Simulation summary

Compound, Symmetry, Theory, Result
triclinic Ba4N4Zr, "P-1, no. 2", r²SCAN+rVV10, volume of the unit cell (18 atoms) 398.9 Å³; volume per atom 22.16 Å³
cubic potassium hexafluoroplumbate(IV), "Fm-3m, no. 225", PET-OMat-S (machine-learned potential), conventional cell volume 684.5 Å³; number of formula units Z 4
rhombohedral Cu5Mg, "R32, no. 155", r²SCAN, conventional cell volume (hexagonal axes) 223.0 Å³; number of formula units Z 3
tetragonal BaGeMg, "P4/nmm, no. 129", MACE-MPA-0 (machine-learned potential), unit-cell volume 175.4 Å³; number of atoms in the cell 6
monoclinic As2O8RbV, "C2/m, no. 12", r²SCAN, unit cell volume (24 atoms) 369.4 Å³
orthorhombic Ba2ClFO, "Cmme, no. 67", r²SCAN+rVV10, unit-cell volume 491.4 Å³; number of atoms in the cell 20
orthorhombic O4TiV, "C2221, no. 20", r²SCAN+U, unit-cell volume 269.8 Å³; number of formula units Z 4
tetragonal CuMg2Pt9, "P4/mmm, no. 123", r²SCAN, unit cell volume (12 atoms) 179.0 Å³
orthorhombic europium trihydroxide, "Pmn21, no. 31", r²SCAN+rVV10, unit cell volume (Z = 2) 141.0 Å³
cubic H4KNa3, "Pm-3m, no. 221", PET-OMAD-S (machine-learned potential), unit cell volume 129.4 Å³; number of formula units Z 1
melilite-type Ba2CdGe2O7, -, r²SCAN+rVV10, cell volume V (24 atoms) 411.1 Å³
SmCd3, R-3m, r²SCAN, "conventional cell volume (hexagonal axes, Z = 18) 1755 Å³; volume per atom 24.38 Å³"